Simulation summary

Compound, Space group, Case, Method, Largest spin moment on one atom [μB]
Fr2Ni3S4 (francium nickel sulfide), Fmmm, "(110) slab, 10.1 Å thick layer", HISS, 0.825
VMoS2Se2, R3m, "(0001) biaxial strain, ε = -1.6%", HSE06+D3(BJ), 1.156
K2Pd2CoS4 (potassium palladium cobalt sulfide), Fmmm, antiferromagnetic order between adjacent (010) planes, HSE06, 1.077
LuCoGaO4 (lutetium cobalt gallium oxide), Cm, under an applied pressure of 3 GPa, Hartree-Fock, 2.790